Computed values

Sr$_{2}$NF (space group R$\bar{3}$m) was studied in r2SCAN, where its Pugh ratio (K/G) equals 1.61, its longitudinal speed of sound equals 4.93 km s⁻¹, its shear-wave speed c$_{s}$ equals 2.87 km s⁻¹, its mean sound speed equals 3.19 km s⁻¹, its T$_{D}$ equals 357 K and its κ$_{L}$,min equals 0.84 W/m-K. Within r2SCAN, MoZr$_{5}$ (space group C2/m) (remark: metallic, and in good metals electrons carry most of the heat) is found to have a Pugh ratio (K/G) of 2.39, a longitudinal speed of sound of 4.67 km s⁻¹, a shear-wave speed c$_{s}$ of 2.42 km s⁻¹, a mean sound speed of 2.70 km s⁻¹, a T$_{D}$ of 288 K and a κ$_{L}$,min of 0.68 W/m-K. Within r2SCAN, SrAg3Al2 (space group Cmcm) (remark: metallic, and in good metals electrons carry most of the heat) is found to have a Pugh ratio (K/G) of 2.22, a longitudinal speed of sound of 4.11 km s⁻¹, a shear-wave speed c$_{s}$ of 2.18 km s⁻¹, a mean sound speed of 2.44 km s⁻¹, a T$_{D}$ of 261 K and a κ$_{L}$,min of 0.61 W/m-K. Within r2SCAN, HfTi5Rh6 (space group Immm) (remark: metallic, and in good metals electrons carry most of the heat) is found to have a Pugh ratio (K/G) of 3.05, a longitudinal speed of sound of 5.49 km s⁻¹, a shear-wave speed c$_{s}$ of 2.62 km s⁻¹, a mean sound speed of 2.95 km s⁻¹, a T$_{D}$ of 355 K and a κ$_{L}$,min of 0.98 W/m-K. Within r2SCAN, SnZr$_{8}$ (space group I4/mmm) (remark: metallic, and in good metals electrons carry most of the heat) is found to have a Pugh ratio (K/G) of 2.41, a longitudinal speed of sound of 4.71 km s⁻¹, a shear-wave speed c$_{s}$ of 2.43 km s⁻¹, a mean sound speed of 2.72 km s⁻¹, a T$_{D}$ of 286 K and a κ$_{L}$,min of 0.66 W/m-K. SrLaZnRuO6 (space group Pc) was studied in r2SCAN, where its Pugh ratio (K/G) equals 2.53, its longitudinal speed of sound equals 6.03 km s⁻¹, its shear-wave speed c$_{s}$ equals 3.07 km s⁻¹, its mean sound speed equals 3.44 km s⁻¹, its T$_{D}$ equals 443 K and its κ$_{L}$,min equals 1.3 W/m-K. Within r2SCAN, NdPS4 (space group I41/acd) is found to have a Pugh ratio (K/G) of 1.90, a longitudinal speed of sound of 4.45 km s⁻¹, a shear-wave speed c$_{s}$ of 2.48 km s⁻¹, a mean sound speed of 2.76 km s⁻¹, a T$_{D}$ of 283 K and a κ$_{L}$,min of 0.62 W/m-K. Ga$_{3}$Ag$_{3}$SiSe$_{8}$ (space group P$\bar{4}$) was studied in r2SCAN+rVV10, where its Pugh ratio (K/G) equals 3.08, its longitudinal speed of sound equals 3.67 km s⁻¹, its shear-wave speed c$_{s}$ equals 1.75 km s⁻¹, its mean sound speed equals 1.97 km s⁻¹, its T$_{D}$ equals 201 K and its κ$_{L}$,min equals 0.47 W/m-K. TaCu$_{2}$AgSe$_{4}$ (space group P$\bar{4}$2m) was studied in r2SCAN+rVV10, where its Pugh ratio (K/G) equals 1.88, its longitudinal speed of sound equals 3.06 km s⁻¹, its shear-wave speed c$_{s}$ equals 1.71 km s⁻¹, its mean sound speed equals 1.90 km s⁻¹, its T$_{D}$ equals 196 K and its κ$_{L}$,min equals 0.43 W/m-K. Within r2SCAN, Rh$_{2}$Ni$_{3}$B$_{2}$ (space group C2/m) (remark: metallic, and in good metals electrons carry most of the heat) is found to have a Pugh ratio (K/G) of 3.13, a longitudinal speed of sound of 6.14 km s⁻¹, a shear-wave speed c$_{s}$ of 2.90 km s⁻¹, a mean sound speed of 3.27 km s⁻¹, a T$_{D}$ of 451 K and a κ$_{L}$,min of 1.4 W/m-K. SnCrMnO$_{6}$ (space group P4$_{2}$nm) was studied in r2SCAN+U, where its Pugh ratio (K/G) equals 2.13, its longitudinal speed of sound equals 8.08 km s⁻¹, its shear-wave speed c$_{s}$ equals 4.34 km s⁻¹, its mean sound speed equals 4.85 km s⁻¹, its T$_{D}$ equals 664 K and its κ$_{L}$,min equals 2.0 W/m-K. Within r2SCAN, SnIn$_{2}$Pd$_{4}$Ca (space group R$\bar{3}$m) (remark: metallic, and in good metals electrons carry most of the heat) is found to have a Pugh ratio (K/G) of 3.84, a longitudinal speed of sound of 3.88 km s⁻¹, a shear-wave speed c$_{s}$ of 1.71 km s⁻¹, a mean sound speed of 1.93 km s⁻¹, a T$_{D}$ of 217 K and a κ$_{L}$,min of 0.58 W/m-K.